orthorhombic MgH4C4O6 [I222] | r2SCAN | static dielectric constant κ: 4.4
tetragonal Ga2FeTi2 [I4_1/amd] | r2SCAN | bulk modulus K: 113 GPa
tetragonal As2O5 (arsenic anhydride) [P4_12_12] | r2SCAN | average on-site harmonic force constant for arsenic: 652 N/m | average on-site harmonic force constant for oxygen: 302 N/m
PdP3 [Im-3], spin-orbit: if heavy | r²SCAN with the coupling to phonons | r2SCAN electronic specific heat coefficient γ, including any spin-orbit correction: 8.43 mJ/(mol K²)
rhombohedral Al4Zr3C6 [R-3m], electrons | r²SCAN + spin-orbit coupling (remark: The undoped crystal's own electrons and holes change the coefficient by 10 μV/K or more up to 10²¹ per cm³ at 300 K, up to 10²¹ at 600 K and up to 10²¹ at 900 K, and the second set's often at heavier doping and lower temperature too. Those values, of which some even have their sign reversed, hang on the overlap, and on giving electrons and holes the same relaxation time. r2SCAN can close a real gap. HSE06 gives these bands no gap) | Seebeck coefficient S at T = 900 K and doping concentration 1e+18 cm⁻³: 4 uV/K | Seebeck coefficient S at T = 900 K and doping concentration 1e+19 cm⁻³: 4 uV/K | Seebeck coefficient S at T = 900 K and doping concentration 1e+21 cm⁻³: 0 uV/K
tetragonal Cu16BiCa7O32 [P-4] | r²SCAN+U | atomic volume: 11.0 Å³ per atom
orthorhombic Cd2MgSe3 [Imm2] | r²SCAN, of the electrons alone, at long wavelengths | double refraction: 0.014 | RI: 2.355
orthorhombic NdScO3 (neodymium scandium oxide) [Pnma] | SCAN+rVV10 | magnetic moment per atom: 0.60 μ_B/atom
orthorhombic ZrSc3 [Imm2] | r2SCAN | Vzz at the Zr nucleus: 4.57 ×10²¹ V/m² | electric field gradient asymmetry η at the zirconium nucleus: 0.36 | magnitude of the Zr quadrupole coupling constant: 19.5 MHz | highest Zr NQR frequency: 5.69 MHz
Ti2Nb5Mo [I4/mmm] | r2SCAN | maximum ρλ over the transport axes: 10.1 ×10⁻¹⁶ Ω m²
BaMg(SO4)2 [R-3], at 600 K | r2SCAN | third- to second-order force ratio F3/F2 in percent at classical thermal displacements: 18 | percentage contribution of four-phonon processes to the scattering of heat-carrying phonons: 19 | tunnelling contribution as a percentage of thermal conductivity: 28
monoclinic NpY2Rb2Se6 [C2/m] | r²SCAN+rVV10 | electron effective mass for density of states calculations: 6.8 m_e | effective density of states in the conduction band at 300 K: 4.5e+20 cm⁻³ | separation between the lowest conduction band and the next one of the same spin: 0.00 eV | hole mass: 5.4 m_e | hole DOS effective mass: 7.6 m_e | VB effective density of states at 300 K: 5.2e+20 cm⁻³
Hg4BiSb7 [P3m1] | MACE-MPA-0 (machine-learned potential) | maximum zone-centre vibrational frequency of the computational cell: 126.3 cm^-1
SrY2Ga6 [P6/mmm] | r2SCAN | real dielectric function ε1(633 nm): -2.8 | ε″(633 nm): 16
P63/mmc Mg(0001) on P63/mmc WS2(0001) | r²SCAN+rVV10 | minimum atom–atom distance between film and substrate: 2.70 Å | potential step due to the interface dipole: -0.584 eV
tetragonal NiMnSe2 [P-4m2] | r²SCAN+rVV10 | optical reflectance for 589 nm light: 36.66 % | refractive index at 589 nm: 2.590 | k (589 nm): 1.862 | refractive index at 193 nm: 1.469 | k (193 nm): 1.402
hexagonal GeO (germanous oxide) [P6_3mc] | rVV10 | min. optical phonon freq. at Γ (imag. as negative): 29.03 cm^-1
orthorhombic CdK2O2 [Pbcn] | r2SCAN | rms vibrational amplitude of potassium along a single axis at T = 298 K: 0.140 Å | rms vibrational amplitude of cadmium along a single axis at T = 298 K: 0.110 Å | rms vibrational amplitude of oxygen along a single axis at T = 298 K: 0.123 Å
PbZn6Te7 [R3m] | r2SCAN | heat of formation: -0.50 eV atom⁻¹
Na4V2(PO4)3 [Cc] | r²SCAN+U | electron occupation of the 3d subshell per vanadium atom: 3.3 | centre of gravity of the occupied V 3d states with respect to the Fermi energy: -2.18 eV | electron occupation of the 3p subshell per phosphorus atom: 1.1 | centre of gravity of the occupied P 3p states with respect to the Fermi energy: -7.92 eV | electron occupation of the 2p subshell per oxygen atom: 5.1 | centre of gravity of the occupied O 2p states with respect to the Fermi energy: -5.64 eV
monoclinic Ba2TiO4 (dibarium titanate) [P2_1/c], Ba interstitial | r²SCAN with HSE06 band edges (remark: further charges may be stable) | number of unpaired electrons (q = +2): 0.00 | number of unpaired electrons (q = +1): 1
cubic Mg7Sb [Fm-3m], 121Sb Mössbauer spectrum | r2SCAN | Sb isomer shift relative to InSb: -0.60 mm/s | e²qQ for Sb: 0.00 mm/s
monoclinic NiTl2Li3O6 [C2/m] | r²SCAN+U | electron m* at 5° relative to [10−1]: 2.4 m_e | b-axis electron effective mass: 2.7 m_e | me* along [101]: 5.9 m_e
tetragonal AgKRb2O [P4/mmm] | r²SCAN+rVV10 | calculated smallest valence-to-conduction band separation at the same k-point: 0.41 eV
rhombohedral Zn4TlSb3O12 [R3] | r2SCAN | average Bader volume per Tl atom: 24.8 Å3 | average Bader volume per Zn atom: 10.1 Å3 | average Bader volume per Sb atom: 9.2 Å3 | average Bader volume per O atom: 13.4 Å3
orthorhombic In2Ca3P4 [Pnnm] | HSE06 + spin-orbit coupling | σ/τ at zero doping and T = 900 K: 0.00058 ×10¹⁸ per Ω m s
trigonal AlMn8Ti3 [P3m1] | r2SCAN | shear modulus μ: 82.1 GPa | E-modulus: 180 GPa | Poisson's coefficient ν: 0.10 | theoretical density: 6.04 g/cc | bulk modulus: 74.6 GPa | elastic anisotropy index Aᵁ: 0.05
SrVO3 on 6H-SiC(0001) | r²SCAN with HSE06 band edges (remark: this method failed its lab check) | φBn: -0.60 eV | φBp: 3.51 eV
tetragonal ScNaGeO4 [I-4] | SCAN+rVV10 | atomic volume: 15.7 Å³ per atom
cubic MgS2 [Pa-3], (110) slab, 8.6 Å film | HSE06 | VBM depth below vacuum: 5.98 eV
monoclinic TiSb2O5 [P2_1/m] | HSE06 | calculated smallest valence-to-conduction band separation at the same k-point: 4.25 eV | calculated energy gap including spin-orbit interaction: 4.25 eV | theoretical density: 3.88 g/cc | E_compound − E_competing phases: 37 meV per atom
SrPdAu2 [R-3m] | r2SCAN | imaginary part of the interband dielectric function at 0.5 eV: 80 | imaginary part of the interband dielectric function at 0.75 eV: 56 | imaginary part of the interband dielectric function at 1 eV: 29 | imaginary part of the interband dielectric function at 1.25 eV: 21 | imaginary part of the interband dielectric function at 1.5 eV: 17 | imaginary part of the interband dielectric function at 2 eV: 13